[PBEsol, harmonic] Ti3CdB4 [R-3m]: upper bound over lower bound of the lowest phononic bandgap from DFT-PBEsol (taken as 1 without a gap) = 1.36, E_ZPE from PBEsol phonons = 84.7 meV per atom, vibrational entropy at 298 K (PBEsol) = 124.8 J/(mol K), harmonic Cv(298 K) from PBEsol = 133.6 J/(mol K)
[PBEsol, harmonic] As2Cd2Ra [I4/mmm]: upper bound over lower bound of the lowest phononic bandgap from DFT-PBEsol (taken as 1 without a gap) = 1, E_ZPE from PBEsol phonons = 18.2 meV per atom, vibrational entropy at 298 K (PBEsol) = 236.0 J/(mol K)